First-principles data

hybrid DFT (HSE06) predicts that orthorhombic CaGaSi in Pmmm has a cell volume V (6 atoms) of 130.1 Å³.
DFT (r2SCAN) gives CsNaMoO4·2H2O in P212121 a cell volume V (Z = 4) of 744.1 Å³ and a volume per atom of 14.31 Å³.
DFT (r2SCAN) predicts that cubic CoCuAl2 in Fm-3m has a volume of the conventional unit cell of 192.9 Å³ and a number of formula units Z of 4.
MACE-MPA-0 (machine-learned potential) gives rhombohedral LaInSc2O6 in R32 a unit cell volume (hexagonal axes) of 396.7 Å³, a number of atoms in the cell of 30 and a volume per atom of 13.22 Å³.
DFT (r2SCAN) gives trigonal LaGa2H in P3m1 a unit cell volume of 71.80 Å³ and a number of atoms in the cell of 4.
HSEsol predicts that Ca8La8Fe8Sn7RuO48 in P1 has a cell volume V (80 atoms) of 958.4 Å³.
DFT-PBEsol predicts that TiNbCN in P4/mmm has a unit cell volume of 40.92 Å³ and a number of formula units Z of 1.
PET-OMat-S (machine-learned potential) gives monoclinic Cd4Sb6ICl in C2 a unit-cell volume of 830.5 Å³ and a number of formula units Z of 2.
DFT-PBE gives Pt2GeSi in Pmm2 a unit cell volume of 69.55 Å³ and a number of formula units Z of 1.
DFT (r2SCAN) gives orthorhombic dicalcium ruthenate (Ca2RuO4) in Pbca a unit cell volume of 356.7 Å³ and a number of formula units Z of 4.
DFT (r2SCAN) predicts that orthorhombic Pa5CN4 in Immm has a conventional cell volume (Z = 2) of 307.4 Å³.
DFT-PBEsol gives rhombohedral Hf2GaN in R3m a unit cell volume (hexagonal axes) of 181.3 Å³ and a number of atoms in the cell of 12.
MACE-MPA-0 (machine-learned potential) gives tetragonal Fe6PtPdIr2 in P4mm (remark: not the ground state) a conventional cell volume of 133.6 Å³ and a number of formula units Z of 1.
PET-OMat-S+D3(BJ) (machine-learned potential) gives tetragonal ordered Mg0.5Hg0.5Cl2 in P-4m2 a conventional cell volume (6 atoms) of 162.6 Å³.
DFT-PBE predicts that rhombohedral ordered Sn0.25Ge0.75 in R3m has a unit-cell volume (hexagonal axes, 12 atoms) of 323.4 Å³.
r2SCAN+rVV10 gives rhombohedral Sb2O3F3 in R32 a unit-cell volume (hexagonal axes) of 335.3 Å³, a number of formula units Z of 3 and a volume per atom of 13.97 Å³.